Simulation summary

formula	space group	case	theory	volume [Å³/atom]
SrCaCd2O4	Cmmm	-	r2SCAN	14.2
HfPd8	I4/mmm	+3% uniaxial strain along [001]	r2SCAN	15.4
MnGaCr2Te6	R3	-	r2SCAN+rVV10	26.0
orthorhombic MoNi₂	Cmcm, #63	-	HISS+SOC	11.7
monoclinic ordered ScHf₀.₅Ti₀.₅N₂	P2/m, #10	-	r2SCAN	10.9
monoclinic ordered Mg₀.₂₅Cd₀.₅Hg₀.₂₅S₀.₂₅Se₀.₇₅	Pm, #6	-	PET-OMAD-S (machine-learned potential)	26.9
Y4BiTe3	I4/mmm	-	r2SCAN+rVV10	29.5
rhombohedral KNa₃FeH₆	R-3m, #166	-	r2SCAN	14.2